Simulation summary

r2SCAN predicts that Ag2Zn9Ga (space group P4/mmm, #123) has a reflectance (450 nm) of 80 %, a reflectance (550 nm) of 82 %, a reflectance (633 nm) of 90 % and a reflectance (650 nm) of 90 %.

r2SCAN+rVV10 gives CsAuI2Cl2 (space group P21/c, #14) an energy above hull of 79 meV/atom, a cohesive energy of 2.57 eV/atom, a density of 4.46 g/cm³ and a formation energy with spin-orbit coupling of -0.884 eV/atom.

HSE06+BSE gives CsO4I (space group I41/amd, #141) a binding energy of the lowest direct exciton of 3.243 eV and an energy of the lowest bright exciton of 2.871 eV.

r2SCAN predicts that Ca2AuGe (space group P21/m, #11) has an absorption of a small sphere in water (400 to 700 nm) of 25 μm²/μm³ and an absorption of a small sphere in water (700 to 1350 nm) of 4.9 μm²/μm³.

r2SCAN predicts that Ti5Si (space group P-62m, #189) has a colour CIELAB (L*) of 80, a colour CIELAB (a*) of 0.00, a colour CIELAB (b*) of 0.00 and a colour CIELAB (C*) of 0.00.

TM predicts that SrMgSSe (space group R3m) has a volume of 23.4 Å³/atom.

r2SCAN predicts that Zr2PdPtCu2Al2 (space group P-4m2, #115) has a colour CIELAB (L*) of 72, a colour CIELAB (a*) of 1, a colour CIELAB (b*) of 2 and a colour CIELAB (C*) of 2.

HSE06 predicts that Au2SiTe3 (space group Cc, #9) has a calculated least direct gap of 1.43 eV, a calculated band gap with spin-orbit coupling of 1.31 eV and a calculated least direct gap with spin-orbit coupling of 1.35 eV.

r2SCAN+rVV10 predicts that K3TeI7 (space group Cm, #8) has an energy above hull of 72 meV/atom, a cohesive energy of 2.34 eV/atom, a density of 3.94 g/cm³ and a formation energy with spin-orbit coupling of -0.926 eV/atom.

PBEsol+DMFT predicts that Au2CrO2 (space group P-3m1, #164) (+1% biaxial strain in the (0001) plane) has a largest lasting moment of a d shell in the paramagnet of 2.853 μB and a largest instantaneous moment of a d shell of 3.023 μB.

r2SCAN gives Sc2Hf2Zr5 (space group C2/m, #12) a mean Bader charge (Sc) of 1.11 e, a mean Bader charge (Hf) of -0.32 e and a mean Bader charge (Zr) of -0.32 e.

r2SCAN predicts that In2O3-GeO2 glass (31.9 mol% GeO2, balance In2O3) (remark: a learned potential made the glass) has a static dielectric constant of 16.111.

HSE06 gives Hf3Nb3Ir2 (space group Pmm2, #25) a density of states within about 0.2 eV of the Fermi level of 0.570 states/eV per atom.

r2SCAN predicts that Sr2MnRh2 (space group Immm, #71) has a plasma frequency of 3.18 eV, a rms Fermi velocity of 4.56 ×10⁵ m/s, a resistivity times mean free path of 23.7 ×10⁻¹⁶ Ω m², a lowest plasma frequency of 2.65 eV, a highest plasma frequency of 3.49 eV and a resistivity times mean free path along best axis of 18.7 ×10⁻¹⁶ Ω m².

r2SCAN + SOC predicts that p-type carriers in AgCN4H4 (space group P-1, #2) has a Seebeck coefficient at 900 K (doping 1e+18 per cm³) of 724 μV/K, a Seebeck coefficient at 900 K (doping 1e+19 per cm³) of 526 μV/K, a Seebeck coefficient at 900 K (doping 1e+20 per cm³) of 328 μV/K and a Seebeck coefficient at 900 K (doping 1e+21 per cm³) of 140 μV/K.

r2SCAN gives K2BaO (space group P4/nmm, #129) a calculated band gap of 0.00 eV.

r2SCAN gives RbTbMo2O8 (space group P-3m1, #164) an electron density of states mass of 2.8 m_e, an effective density of conduction states at 300 K of 1.2e+20 per cm³, a distance to the next conduction band of 0.00 eV, a hole mass of 4.0 m_e, a hole density of states mass of 11 m_e and an effective density of valence states at 300 K of 8.7e+20 per cm³.

r2SCAN+rVV10 with HSE06 band edges predicts that monolayer SnS2 on As(0001) (remark: this method failed a lab check: a barrier's change between two contacts, against spectra) has an electron barrier of 0.194 eV and a hole barrier of 2.27 eV.

HSE06 gives C10H14CoN4O8 (space group P-1) a calculated band gap of 3.07 eV.

r2SCAN gives the (100) face of cubic perovskite SrNbO3 (SrO-terminated, with NbO2 beneath) a work function of 1.66 eV.

GW (G0W0 from r2SCAN) predicts that Ba2Te2SeS (space group P1, #1) (+2.4% biaxial strain in the (001) plane, other dimensions held) has a calculated smallest direct gap of 2.228 eV.

r2SCAN gives Sr7Sn(BO3)6 (space group R-3, #148) a hole mass (in the ab plane) of 15 m_e and a hole mass (along c) of 26 m_e.

r2SCAN+rVV10 gives Ge4TeSe3 (space group R3m, #160) an energy of formation of -0.13 eV/atom.

r2SCAN predicts that LiMnIrO6 (space group C2, #5) has a distance to the next valence band of its spin of 0.08 eV.

r2SCAN+rVV10 predicts that the (11-20) face of FePt2Ni2 (space group R3m, #160) (8.0 Å film) has a net moment of 1.11 μB/atom.

r2SCAN+rVV10 with HSE06 band edges gives a Te_i center in Cd3BeTe4 (space group P-43m, #215) a zero phonon line (hole capture at charge -2) of 1.28 eV, a relaxation energy (hole capture at charge -2) of 0.23 eV, a mean phonon energy (hole capture at charge -2) of 19 meV, a classical barrier to nonradiative capture (hole capture at charge -2) of 1.18 eV, an emission peak if radiative (hole capture at charge -2) of 1.05 eV and an emission width at 300 K (hole capture at charge -2) of 0.26 eV.

r2SCAN gives marcasite-type iron diselenide (at 600 K) a cubic forces at classical thermal displacements percent of harmonic of 16, a four phonon percent of heat carrying phonons scattering of 10 and a tunnelling percent of conductivity of 1.

r2SCAN + SOC predicts that PbInSe2Br (space group P21/m, #11) has a valence spin splitting of 0.00 meV, a valence spin splitting coefficient α of 0.00 eV Å, a conduction spin splitting of 0.00 meV and a conduction spin splitting coefficient α of 0.00 eV Å.

r2SCAN+rVV10 gives Ba3GeSe5 (space group Pnma, #62) an energy of formation of -1.78 eV/atom.

HSE06 + SOC predicts that electrons as charge carriers in ditin trioxide (space group R-3, #148) has a highest power factor over relaxation time (300 K) of 36 ×10¹⁰ W/(m K² s), a highest power factor over relaxation time (600 K) of 67 ×10¹⁰ W/(m K² s) and a highest power factor over relaxation time (900 K) of 85 ×10¹⁰ W/(m K² s).

r2SCAN + SOC gives electrons in Ba2TaO3N (space group Cmcm) a Seebeck coefficient at 600 K (doping 1e+18 per cm³) of -540 μV/K, a Seebeck coefficient at 600 K (doping 1e+19 per cm³) of -342 μV/K and a Seebeck coefficient at 600 K (doping 1e+20 per cm³) of -146 μV/K.

r2SCAN+U gives FeZr2F11 (space group Ibam) an electron density of states mass of 26 m_e, an effective density of conduction states at 300 K of 3.4e+21 per cm³, a distance to the next conduction band of its spin of 0.00 eV, a hole mass of 11 m_e, a hole density of states mass of 12 m_e and an effective density of valence states at 300 K of 9.8e+20 per cm³.